Task: estimate the r²SCAN+rVV10 with HSE06 band edges result for VN (100) on SrO (100) (remark: this method failed a lab check: a barrier's change between two metals on one substrate).
Answer: φ$_{Bn}$ 1.93 eV and φ$_{Bp}$ 2.84 eV

Q: What does r²SCAN+rVV10 with HSE06 band edges give for TiN (100) on ZnAl$_{2}$O$_{4}$ (100) (remark: this method failed a lab check: a barrier's change between two metals on one substrate)?
A: The φ$_{Bn}$ is 2.08 eV and the φ$_{Bp}$ is 3.96 eV.

Q: What does r²SCAN+rVV10 with HSE06 band edges give for W(110) on ZrO2(210) (polar orthorhombic hafnia structure)?
A: The φ$_{Bn}$ is 1.75 eV.

Task: estimate the r²SCAN with hybrid band edges result for a film of a-Si$_{0.8}$La$_{0.2}$O$_{1.16}$N$_{0.5}$ on Si (remark: a learned potential made the glass; this method failed its lab check).
Answer: conduction band discontinuity (barrier for electrons) 1.963 eV and valence band discontinuity (barrier for holes) 2.996 eV

Q: What does r²SCAN+rVV10 with HSE06 band edges give for NdTe (100) on AlAs (100) (remark: this method failed a lab check: a barrier's change between two metals on one substrate; 4f levels left out)?
A: The φ$_{Bn}$ is 0.532 eV and the φ$_{Bp}$ is 1.45 eV.

Q: What does r²SCAN+rVV10 with HSE06 band edges give for TiN (100) on WSe$_{2}$ (0001) (remark: this method failed a lab check: a barrier's change between two metals on one substrate)?
A: The φ$_{Bn}$ is 0.33 eV and the φ$_{Bp}$ is 1.08 eV.

Task: estimate the r²SCAN+rVV10 with HSE06 band edges result for Fm-3m Al(100) on Pa-3 PtP2(100) (remark: this method failed a lab check: a barrier's change between two metals on one substrate).
Answer: φ$_{Bn}$ 0.984 eV and φ$_{Bp}$ 0.774 eV

Task: estimate the r²SCAN with HSE06 band edges result for PdIn on 4H-SiC(000-1) (remark: this method failed its lab check).
Answer: φ$_{Bn}$ 1.75 eV and φ$_{Bp}$ 1.39 eV